Bi in P6/mmm / r2SCAN+rVV10, harmonic / r2SCAN minimum phonon frequency ω_min over cell-doubling modes (< 0 if imaginary) -42 cm-1 / most negative vibrational frequency with the r2SCAN meta-GGA (0 if all frequencies are real) -42 cm-1 / maximum phonon frequency (r2SCAN) 84 cm-1